Task: estimate the r2SCAN with HSE06's shift result for amorphous Sn31Zn30In26Ga13 oxide (remark: a learned potential made the glass).
Answer: refractive index at 633 nm 2.081

Task: estimate the r2SCAN with HSE06's shift result for In0.78Ga0.17Sn0.05Ox glass (remark: a learned potential made the glass).
Answer: refractive index at 633 nm 2.107

Q: What does r2SCAN with HSE06's shift give for In0.41Sn0.39Si0.2O1.795 glass (remark: a learned potential made the glass)?
A: The refractive index at 633 nm is 1.961.

Q: What does r2SCAN with HSE06's shift give for B0.54N0.46 glass (density 2.151 g/cm³) (remark: a learned potential made the glass; this method failed a lab check: refractive index)?
A: The refractive index at 633 nm is 2.083.

Q: What does r2SCAN with HSE06's shift give for amorphous C31H29Si25N15 at 2.686 g/cm³ (remark: a learned potential made the glass; this method failed a lab check: refractive index)?
A: The refractive index at 633 nm is 2.359.

Q: What does r2SCAN with HSE06's shift give for amorphous Zn79Ga15W6 oxide (remark: a learned potential made the glass)?
A: The refractive index at 633 nm is 2.040.

Task: estimate the r2SCAN with HSE06's shift result for amorphous In65Zn35 oxide (remark: a learned potential made the glass).
Answer: refractive index at 633 nm 2.165

Task: estimate the r2SCAN with HSE06's shift result for In0.51Sn0.49O1.75 glass (remark: a learned potential made the glass).
Answer: refractive index at 633 nm 2.138